Calculated properties

| compound | functional | result |
|---|---|---|
| TiSe2 (0001) (P-3m1)/CuAl2 (110) (I4/mcm) stack | r2SCAN+rVV10 | separation work 0.79 J/m^2; minimum interfacial distance 2.44 Å; work function of TiSe2 minus that of CuAl2 1.03 eV |
| Fd-3m Ge(111) on I41/amd CaCrO4(100) | r2SCAN+rVV10 | separation work 0.909 J/m^2; minimum interfacial distance 1.88 Å; interface dipole Δ -0.607 eV |